r²SCAN+rVV10 run on PtTeSe (space group P21/m) finished: minimum platinum–selenium bond distance d_min = 2.54 Å, minimum platinum–tellurium bond distance d_min = 2.65 Å
DFT-r2SCAN run on Zr3NiPtAuAl3 (space group P-6) finished: density of states at the Fermi energy including spin-orbit interaction = 0.39 per eV per atom